First-principles data

| compound | symmetry | case | method | result |
|---|---|---|---|---|
| tetragonal Ir5Pt3 | P4/mmm, No. 123 | - | HSE | softest optical mode frequency at q = 0 (negative if unstable) 49.31 cm-1 |
| trigonal Zr3S2Se4 | P-3m1, No. 164 | +2% biaxial strain in the (0001) plane | LDA | energy relative to the unstrained structure 8.370 meV/atom; mean in-plane stress σ∥ (positive = tensile) 2.856 GPa |